| Crystal | Space group | Method | Remark | Energy released on reaction with solid magnesium [eV per Mg atom] |
|---|---|---|---|---|
| Zr2BeB3 | P6/mmm, no. 191 | r²SCAN | the crystal is unstable | 0.05 |